DFT results

Ga$_{4}$Sr(001) surface (I4/mmm, tetragonal), terminated by half a plane of Sr over Ga by r2SCAN -> mean in-plane tensile surface stress 1.2 N/m
TmIrSn (P-62m), (10-10) surface, ending in Tm over Ir by r2SCAN -> mean in-plane tensile surface stress 1.7 N/m
NbCuK$_{2}$S$_{4}$(011) surface (Fddd, orthorhombic), terminated by K over S by r²SCAN+rVV10 -> mean in-plane tensile surface stress 0.2 N/m
NaTl-type ZnLi(111) surface (Fd$\bar{3}$m, cubic), terminated by Li over Zn by r2SCAN -> mean in-plane tensile surface stress 0.6 N/m
Hg2GeSiAs4 (I-4), (110) surface, ending in half a plane of HgGe over As by r²SCAN+rVV10 -> mean in-plane tensile surface stress 0.7 N/m
Au$_{5}$Ba(11$\bar{2}$1) surface (P6/mmm, hexagonal), terminated by half a plane of Au over BaAu$_{4}$ by r2SCAN -> mean in-plane tensile surface stress 1.6 N/m
CsCl-type GaRh(100) surface, terminated by half a plane of Ga over Rh by r2SCAN -> mean in-plane tensile surface stress 2.0 N/m
CaAs$_{2}$(100) surface (P2$_{1}$/m, monoclinic), terminated by Ca over As by r2SCAN -> mean in-plane tensile surface stress -0.1 N/m
Ni$_{3}$Co(012) surface (Pmmm, orthorhombic), terminated by Ni3Co over Ni3Co by r2SCAN -> mean in-plane tensile surface stress 2.1 N/m
SnLa$_{6}$P$_{4}$(100) surface (Cmcm, orthorhombic), terminated by SnLa6P4 over SnLa6P4 by r²SCAN+rVV10 -> mean in-plane tensile surface stress 0.4 N/m
full-Heusler SnPt$_{2}$Sc(100) surface, terminated by half a plane of Pt over ScSn by r2SCAN -> mean in-plane tensile surface stress 1.5 N/m
CuMgP(210) surface (Pnma, orthorhombic), terminated by P over Mg by r2SCAN -> mean in-plane tensile surface stress 1.4 N/m
Ga$_{4}$Ba$_{3}$Si$_{2}$(001) surface (C2/m, monoclinic), terminated by Ga over Ba and Si by r2SCAN -> mean in-plane tensile surface stress 0.6 N/m
Ag2Pd(SO4)2 (P-1), (010) surface, ending in O over AgSO by r2SCAN -> mean in-plane tensile surface stress 1.1 N/m
Tl$_{5}$Se$_{2}$I(101) surface (I4/mcm, tetragonal), terminated by half a plane of Tl over Se by r²SCAN+rVV10 -> mean in-plane tensile surface stress 0.3 N/m
Nb3Au2 (I4/mmm), (101) surface, ending in half a plane of Nb over Au, Nb and Nb by r2SCAN -> mean in-plane tensile surface stress 2.0 N/m